First-principles data

At the r²SCAN level, ScAu (P21/m) shows a Bader volume averaged over Sc sites of 11.3 Å^3 and a Bader volume averaged over Au sites of 28.5 Å^3. According to r2SCAN+rVV10 with HSE06 band edges, chalcopyrite MgGeP2(001)/cubic CrN(100) has a valence band offset of MgGeP2 with respect to CrN of 0.31 eV and a conduction band offset of MgGeP2 with respect to CrN of 0.78 eV. At the r2SCAN+rVV10 level, amorphous Sb31Ge23P7Se39 (remark: a learned potential made the glass) shows a mass density of 5.18 g cm⁻³. At the r²SCAN level, TiNbWZn (P4mm) shows a volume-normalized absorption cross section of a small nanosphere in water (400–700 nm) of 11 μm²/μm³ and a volume-normalized absorption cross section of a small nanosphere in water (700–1350 nm) of 4.0 μm²/μm³. According to r2SCAN+U, RbCuCl3 (rubidium copper trichloride) (C2/c) has a Rb 4p PDOS per atom integrated over occupied states of 6.0, a DOS-weighted average of E − E_VBM over occupied Rb 4p states of -8.96 eV, a Cu 3d PDOS per atom integrated over occupied states of 9.3, a DOS-weighted average of E − E_VBM over occupied Cu 3d states of -3.30 eV, a Cl 3p PDOS per atom integrated over occupied states of 5.6 and a DOS-weighted average of E − E_VBM over occupied Cl 3p states of -1.72 eV. According to a learned potential, amorphous Si46Al38Sc16 oxynitride with 23% N has a mass density of 2.890 g cm⁻³, a number of atoms per unit volume of 81.508 atoms/nm³ and an average cation CN of 4.387. According to r2SCAN+rVV10, InGeTe (R-3m) has a phonon mean free path at which the normalized cumulative κ_L reaches 0.5 (BTE with r2SCAN, T = 300 K) of 85.3 nm and a r2SCAN BTE 4ph share of heat-carrying phonon scattering at T = 300 K of 17.2 %. According to HSE06, Ag2CdSnSTe3 (Cc) has a ΔE_f of -0.34 eV atom⁻¹. According to derived from a search for surface states (r2SCAN), Mg4InSbTe4 (Imm2) (remark: may differ on a face or cut of like energy) has a surface band gap as a percentage of the bulk gap at the semi-local level of 98 %. At the r²SCAN level, the 99Ru Mössbauer spectrum of Y2ScRu5B2 (P4/mbm) shows a site-averaged isomer shift δ_IS (rel. to Ru metal) of -0.22 mm/s. According to r²SCAN, Zn2Ge2AsP3 (C2) has a hole effective mass at 26° from the a* axis of 0.32 mₑ, a m_h* along b of 0.38 mₑ and a m_h* (26° from c) of 0.41 mₑ. According to r²SCAN, In on Ga's site next to Zn on Ga's site in β-Ga2O3 (C2/m) has a donor level (+/0) above E_v of -0.04 eV and an acceptor level (0/−) above E_v of 0.38 eV. According to PET-OMAD-S (machine-learned potential), Cu4Sn (P4/nbm) has a ΔE_f of 0.11 eV atom⁻¹. According to r2SCAN with HSE06 band edges, N at a substitutional site in open-framework elemental silicon (Si24) (Wyckoff position 8f (0, 0.03, 0.09), at the chemical potential limit most favorable to the defect) has a midgap formation energy of 3.56 eV. At the r2SCAN with spin–orbit coupling level, NaAuTe (P63/mmc) (remark: The undoped crystal's own electrons and holes change the coefficient by 10 μV/K or more up to 10²⁰ per cm³ at 300 K, up to 10²⁰ at 600 K and up to 10²⁰ at 900 K, and the second set's often at heavier doping and lower temperature too. Those values, of which some even have their sign reversed, hang on the overlap, and on giving electrons and holes the same relaxation time. r2SCAN can close a real gap) shows an intrinsic Seebeck coefficient along the a axis at 300 K of -18 uV/K, an intrinsic Seebeck coefficient along the a axis at 600 K of -43 uV/K, an intrinsic Seebeck coefficient along the a axis at 900 K of -46 uV/K, a Seebeck coefficient S_c of the undoped material at 300 K of 61 uV/K, a Seebeck coefficient S_c of the undoped material at 600 K of 66 uV/K and a Seebeck coefficient S_c of the undoped material at 900 K of 70 uV/K. At the r2SCAN+U level, GdWO4Br (gadolinium bromide tungstate) (P-1) shows a ρ of 6.28 g cm⁻³ and an energy relative to the most stable decomposition products of -13 meV per atom. According to HSE06, CuIn5 (100) (I4/mcm) (10.4 Å thin film) has a DOS near E_F (about ±0.2 eV) of 0.386 states/eV per atom. According to r2SCAN with hybrid band edges, a-Mg0.7In0.3O1.15/Ge (remark: a learned potential made the glass; this method failed its lab check) has a conduction band offset (Mg0.7In0.3O1.15 relative to Ge) of 0.277 eV and a valence band offset (hole barrier) of 3.152 eV. At the r2SCAN+rVV10 level, Li2PbCdBr6 (R3) shows a Pb 6s PDOS per atom integrated over occupied states of 2.0, a DOS-weighted average of E − E_VBM over occupied Pb 6s states of -6.30 eV, a Pb 6p PDOS per atom integrated over occupied states of 1.4, a Cd 4d PDOS per atom integrated over occupied states of 10, a DOS-weighted average of E − E_VBM over occupied Cd 4d states of -7.43 eV and a Br 4p PDOS per atom integrated over occupied states of 5.6. According to r²SCAN, Sr2ZrNbO6 (P4/mmm) has a shortest Nb–O distance of 2.01 angstrom, a shortest Zr–O distance of 2.05 angstrom and a shortest Sr–O distance of 2.88 angstrom. According to r²SCAN, Sc2Rh2In3 (C2/m) has a plasma energy of 3.77 eV, a root-mean-square Fermi velocity of 4.79 ×10⁵ m/s, a λ × ρ_0 of 17.9 ×10⁻¹⁶ Ω m², a ħω_p,min of 3.18 eV, a maximum Drude plasma frequency of 4.06 eV and a resistivity × MFP along the best axis of 15.0 ×10⁻¹⁶ Ω m². According to HSE06, the Ag vacancy in RbAgSe4 (P212121) (remark: further charges may be stable; From another starting structure this defect rearranged the whole cell, so a lower form exists, its energies are upper limits, and its levels may be wrong) has a donor level (+/0) above E_v of 0.06 eV, a donor level (+/0) below E_c of 1.89 eV, an acceptor level (0/−) above E_v of 0.48 eV and an acceptor level (0/−) below E_c of 1.47 eV. According to r²SCAN, Ni3Rh3Zn (R-3) has a plasma energy of 3.19 eV, a root-mean-square Fermi velocity of 2.40 ×10⁵ m/s, a λ × ρ_0 of 14.6 ×10⁻¹⁶ Ω m², a ħω_p,min of 3.09 eV, a maximum Drude plasma frequency of 3.24 eV and a resistivity × MFP along the best axis of 14.2 ×10⁻¹⁶ Ω m². According to isotropic Eliashberg theory in r2SCAN, Nb4C3S2 (P-3m1) (spin-orbit: if heavy) has a T_c (isotropic Migdal–Eliashberg) of 0.0 K. According to r²SCAN, K3Ca2PdO6 (C2/m) has a plasma energy of 0.89 eV, a root-mean-square Fermi velocity of 0.83 ×10⁵ m/s, a λ × ρ_0 of 54.7 ×10⁻¹⁶ Ω m², a ħω_p,min of 0.77 eV, a maximum Drude plasma frequency of 0.98 eV and a resistivity × MFP along the best axis of 45.9 ×10⁻¹⁶ Ω m². According to r²SCAN, MnAgZn6 (P4/mmm) has a G-modulus of 33.5 GPa, a Young's modulus of 90.2 GPa, a Poisson's ratio of 0.35, a ρ of 8.02 g cm⁻³, a bulk modulus B of 98.5 GPa and a universal elastic anisotropy (A_U) of 3.4. At the r²SCAN level, Sc2NiPt9 (P4/mmm) shows a Bader volume averaged over Sc sites of 9.0 Å^3, a Bader volume averaged over Ni sites of 10.2 Å^3 and a Bader volume averaged over Pt sites of 17.3 Å^3. At the r²SCAN level, SrNiAl4 (Pmma) shows a plasma energy of 3.29 eV, a root-mean-square Fermi velocity of 5.29 ×10⁵ m/s, a λ × ρ_0 of 27.4 ×10⁻¹⁶ Ω m², a ħω_p,min of 2.96 eV, a maximum Drude plasma frequency of 3.54 eV and a resistivity × MFP along the best axis of 24.7 ×10⁻¹⁶ Ω m². At the r²SCAN level, Ba6Sr12Ca (R-3) shows a barium electric field gradient (V_zz) of -1.84 ×10²¹ V/m², an EFG asymmetry parameter η at the Ba site of 0.25, an absolute value of eQV_zz/h at the barium nucleus of 10.5 MHz, a highest Ba NQR frequency of 5.31 MHz, a calcium electric field gradient (V_zz) of -0.66 ×10²¹ V/m² and an EFG asymmetry parameter η at the Ca site of 0.00. At the MACE-MPA-0 (machine-learned potential) level, Gd2N (R-3m) shows a lowest optical-branch frequency at the BZ center (negative for an imaginary mode) of 83.10 1/cm. According to r²SCAN, V12Al3Sn (Pmmm) has a ΔE_f of -0.16 eV atom⁻¹. According to HSE06 with spin–orbit coupling, the InSb–Mg0.875Cd0.125Te heterointerface, strained to InSb (110) has a valence band offset of InSb with respect to Mg0.875Cd0.125Te of 1.369 eV, a computed E_g(InSb) of 0.077 eV and a computed E_g(Mg0.875Cd0.125Te) of 2.610 eV.